formula  space group  method  remark  result
tetragonal Sr2TiZrO6  P4/mmm  PBEsol  -  volume of the unit cell 128.9 Å³; number of atoms in the cell 10
tetragonal TiIrPt2  P4/mmm  PET-MAD-S 1.6 (machine-learned potential)  -  volume of the conventional unit cell 58.85 Å³; number of formula units Z 1; volume per atom 14.71 Å³
monoclinic Nb29Se6S4  C2/m  r2SCAN  -  unit-cell volume (Z = 2) 1479 Å³
cubic VAu3  Pm-3m  OFR2  -  volume of the conventional unit cell 66.87 Å³; number of atoms in the cell 4
orthorhombic Gd2Co2Si5Ge  Amm2  HSE06  -  cell volume V 315.9 Å³; number of formula units Z 2
monoclinic CdZrSi2O7  C2  r2SCAN  -  cell volume (22 atoms) 272.1 Å³; volume per atom 12.37 Å³
orthorhombic ErPd2Ge  Pnma  r2SCAN  -  unit cell volume (Z = 4) 285.4 Å³; volume per atom 17.84 Å³
Ca2ZrTiO6  C2/m  r2SCAN  -  conventional cell volume (20 atoms) 243.8 Å³
rhombohedral Mn2GeTcO6  R3  r2SCAN+U  -  unit cell volume (hexagonal axes, 30 atoms) 327.3 Å³
orthorhombic germanium monosulfide  Cmcm  r2SCAN+rVV10  -  unit cell volume 160.4 Å³; number of atoms in the cell 8
cubic NaSrHgBi  F-43m  LDA  -  unit-cell volume 447.7 Å³; number of formula units Z 4
zinc-blende cadmium telluride  -  PBE  -  unit-cell volume (Z = 4) 287.3 Å³; volume per atom 35.91 Å³
Li2RhF7  P42/m  r2SCAN  -  cell volume V (20 atoms) 313.6 Å³
Hf2ZrTi3N6  C2/m  PBEsol  -  unit cell volume 250.9 Å³; number of atoms in the cell 24
monoclinic Ta3Mo  P2/m  PBEsol  -  unit cell volume (4 atoms) 67.99 Å³
monoclinic tantalum pentachloride  C2/m  vdW-DF-cx  -  cell volume 1984 Å³; number of atoms in the cell 72
tetragonal NpCo2Ge2  I4/mmm  HSE06  doubtful: the cells may be in different spin or electronic states, so their differences needn't come from the stated change  unit cell volume (Z = 2) 159.9 Å³; volume per atom 15.99 Å³
CsCl-type KH  Pm-3m  optPBE-vdW  -  conventional cell volume 39.01 Å³; number of formula units Z 1; volume per atom 19.51 Å³
orthorhombic Cs3Bi5Cu2S10  Pnnm  r2SCAN+rVV10  -  unit-cell volume (40 atoms) 1094 Å³; volume per atom 27.34 Å³
monoclinic Pt4SiGe3  Pm  PBE  -  volume of the unit cell 146.9 Å³; number of atoms in the cell 8
Ba3Pd  Cmcm  r2SCAN+rVV10  -  unit cell volume (16 atoms) 717.0 Å³
tetragonal AgCuI2  P-4m2  r2SCAN+rVV10  -  volume of the conventional unit cell 121.6 Å³; number of formula units Z 1; volume per atom 30.41 Å³
wurtzite indium phosphide  P6_3mc  PBE  -  unit-cell volume 105.5 Å³; number of atoms in the cell 4
tetragonal Mg2Sc3Zr  P4/mmm  PBEsol  -  unit cell volume (6 atoms) 137.2 Å³